amorphous Zr72Si28 oxide by r²SCAN+rVV10 (remark: a learned potential made the glass) → specific mass 4.58 g/cm3